Simulation summary

At the r2SCAN level, As incorporated on the S sublattice in tetragonal SrLa2S2F4 in I4/mmm (1 in 8) shows a total magnetic moment per cell of 1 μ_B and a highest spin moment of any atom of 0.583 μ_B.
At the r2SCAN+U level, orthorhombic LiSrLa3MnO8 in Amm2 shows an electron DOS mass mde of 4.2 m_0, a CB effective density of states at 300 K of 2.2e+20 per cm³, a gap to the next-higher conduction band in the same spin channel of 0.76 eV, an effective mass of a hole (m*h) of 3.0 m_0, a hole DOS mass mdh of 3.0 m_0 and a VB effective density of states at 300 K of 1.3e+20 per cm³.